First-principles data

La4Pt3Te (Cmcm); r2SCAN+rVV10; magnetic moment 0.00 μB per atom
InAl2TiO6 (Pna21, No. 33); r2SCAN+U (remark: the magnetic order is undecided); magnetic moment 0.10 μB per atom